Computed values

Task: estimate the HSE06 result for C$_{18}$H$_{9}$BBrF$_{2}$N$_{3}$ (P$\bar{1}$).
Answer: theoretical VBM–CBM gap 2.1 eV

Q: What does r2SCAN give for NdNiGe$_{2}$ (Cmcm)?
A: The absorptive part ε$_{2}$ of the interband dielectric function averaged from 800 to 2500 nm is 24.